Calculated properties

crystal; space group; functional; remark; result
KBrF4; I4/mcm; PBE0; -; "unit cell volume 440.2 Å³; number of formula units Z 4; volume per atom 18.34 Å³"
BaPbAlBiO6; F-43m; r2SCAN; -; "unit cell volume 524.7 Å³; number of formula units Z 4"
K3Ag3As2; R-3m; HSE06; -; "unit cell volume (hexagonal axes) 684.2 Å³; number of formula units Z 3; volume per atom 28.51 Å³"
Co4PdPt3; P-6m2; PBEsol; -; unit cell volume (Z = 1) 103.9 Å³
CuCo3S8; R-3; r2SCAN; -; "cell volume (hexagonal axes, 36 atoms) 521.6 Å³; volume per atom 14.49 Å³"
Tl2BiP2S7; C2/c; HSE06+D3; D3 may have made this false; "volume of the conventional unit cell (96 atoms) 2390 Å³; volume per atom 24.90 Å³"
GaAlBP3; P3m1; r2SCAN; -; "volume of the unit cell 104.7 Å³; number of formula units Z 1; volume per atom 17.45 Å³"
Mg3O2Se; P-3m1; WC; -; "unit-cell volume 78.18 Å³; number of formula units Z 1"
mercury difluoride (HgF2); Fm-3m; SCAN; -; "unit cell volume 169.7 Å³; number of formula units Z 4; volume per atom 14.14 Å³"
zinc-blende CdTe; F-43m; r2SCAN; -; unit cell volume (Z = 4) 282.7 Å³
Mg4RuZn3; P4/mmm; PBEsol; -; "unit-cell volume 132.6 Å³; number of formula units Z 1; volume per atom 16.58 Å³"
iron mononitride (FeN); I4/mmm; PBEsol; -; "volume of the conventional unit cell 32.15 Å³; number of formula units Z 2"
LuYO3; P63cm; r2SCAN; -; unit cell volume (30 atoms) 432.6 Å³
HgTe; P6422; PBEsol; -; "unit cell volume 184.6 Å³; number of atoms in the cell 6"
TaCo2Al; P4/mmm; r²SCAN+rVV10; -; "unit cell volume 49.89 Å³; number of atoms in the cell 4"
stannic sulfide (SnS2); Pbcn; r2SCAN; -; "volume of the conventional unit cell 269.5 Å³; number of atoms in the cell 12"
SrLa2MnAl2O9; I4/mmm; HSE06; -; unit cell volume (Z = 4) 649.2 Å³
PtTaRu2; Fm-3m; SCAN; -; "unit cell volume 238.0 Å³; number of formula units Z 4"
KZn4BiO3; P-6m2; PBE; -; "unit cell volume 174.7 Å³; number of atoms in the cell 9"
Mg3Pt2PdGa3; P-62m; AM05; -; "unit-cell volume 149.5 Å³; number of formula units Z 1"
La3NI3; P21/m; r²SCAN+rVV10; -; unit cell volume (14 atoms) 434.0 Å³
Tl2SnF6; Fm-3m; r²SCAN+rVV10; -; "cell volume V 623.9 Å³; number of formula units Z 4"
Nb2AsP; Pmc21; HSE06; -; "volume of the conventional unit cell 135.5 Å³; number of formula units Z 2"
CaSn2P2; P63/mmc; r²SCAN+rVV10; -; unit cell volume (Z = 2) 286.7 Å³
BaSc2Ag3; P4/mmm; r2SCAN; -; unit cell volume (6 atoms) 141.2 Å³
Pb2TiSnO6; P4mm; vdW-DF-C09; -; "unit-cell volume 133.1 Å³; number of formula units Z 1"
ScInAlGaO6; R3; PBE; -; "unit cell volume (hexagonal axes) 325.4 Å³; number of atoms in the cell 30"
KAu3O2; P-3m1; PBE; -; "cell volume 151.5 Å³; number of formula units Z 1"
HfPd; Cmcm; r2SCAN; -; "cell volume 147.8 Å³; number of atoms in the cell 8; volume per atom 18.48 Å³"
PdMn; P4/mmm; r2SCAN; -; unit cell volume (Z = 1) 29.75 Å³
Pt2RuNiSi4; Pm; r2SCAN; -; unit cell volume (8 atoms) 111.7 Å³
LaMoB3; P21/m; r2SCAN; -; "unit cell volume 122.2 Å³; number of formula units Z 2"